First-principles data

[r²SCAN + SOC] Zn2Sn2SbP3 [C2], holes (remark: The undoped crystal's own electrons and holes change the coefficient by 10 μV/K or more up to 10¹⁸ per cm³ at 900 K, and the second set's often at heavier doping and lower temperature too. Those values hang on the gap, and on giving electrons and holes the same relaxation time. r2SCAN usually makes a gap too narrow. HSE06 gives these bands a gap of 1.00 eV): (PF/τ)_max (300 K) = 9.1 ×10¹⁰ W/(m K² s), (PF/τ)_max (600 K) = 32 ×10¹⁰ W/(m K² s), (PF/τ)_max (900 K) = 61 ×10¹⁰ W/(m K² s)
[HSE06 + SOC] Zr₃Pd₄As₄ [No. 6], conduction-band electrons: (PF/τ)_max (300 K) = 0.51 ×10¹⁰ W/(m K² s), (PF/τ)_max (600 K) = 1.8 ×10¹⁰ W/(m K² s), (PF/τ)_max (900 K) = 2.7 ×10¹⁰ W/(m K² s)
[r²SCAN + SOC] LaAl3O6 [C2/c], electrons: (PF/τ)_max (300 K) = 2.8 ×10¹⁰ W/(m K² s), (PF/τ)_max (600 K) = 7.7 ×10¹⁰ W/(m K² s), (PF/τ)_max (900 K) = 13 ×10¹⁰ W/(m K² s)
[r²SCAN + SOC] Ca₁₂Al₁₄O₃₃ (C12A7) [No. 82], holes in the valence band (remark: The holes are so heavy that they may hop rather than move in bands, which the calculation assumes): (PF/τ)_max (300 K) = 0.078 ×10¹⁰ W/(m K² s), (PF/τ)_max (600 K) = 0.041 ×10¹⁰ W/(m K² s), (PF/τ)_max (900 K) = 0.028 ×10¹⁰ W/(m K² s)
[r²SCAN + SOC] In₃GeO₆ [No. 36], conduction-band electrons (remark: The undoped crystal's own electrons and holes change the coefficient by 10 μV/K or more up to 10²¹ per cm³ at 300 K, up to 10²¹ at 600 K and up to 10²¹ at 900 K, and the second set's often at heavier doping and lower temperature too. Those values, of which some even have their sign reversed, hang on the overlap, and on giving electrons and holes the same relaxation time. r2SCAN can close a real gap. HSE06 gives these bands no gap): (PF/τ)_max (300 K) = 0.0031 ×10¹⁰ W/(m K² s), (PF/τ)_max (600 K) = 0.034 ×10¹⁰ W/(m K² s), (PF/τ)_max (900 K) = 0.082 ×10¹⁰ W/(m K² s)
[HSE06 + SOC] pyrargyrite Ag3SbS3 [R3c], electrons: (PF/τ)_max (300 K) = 12 ×10¹⁰ W/(m K² s), (PF/τ)_max (600 K) = 30 ×10¹⁰ W/(m K² s), (PF/τ)_max (900 K) = 46 ×10¹⁰ W/(m K² s)
[r²SCAN + SOC] Sr₂CaMoO₆ [No. 225], holes in the valence band: (PF/τ)_max (300 K) = 32 ×10¹⁰ W/(m K² s), (PF/τ)_max (600 K) = 58 ×10¹⁰ W/(m K² s), (PF/τ)_max (900 K) = 69 ×10¹⁰ W/(m K² s)
[r²SCAN + SOC] xenotime-type holmium arsenate, holes in the valence band: (PF/τ)_max (300 K) = 28 ×10¹⁰ W/(m K² s), (PF/τ)_max (600 K) = 52 ×10¹⁰ W/(m K² s), (PF/τ)_max (900 K) = 60 ×10¹⁰ W/(m K² s)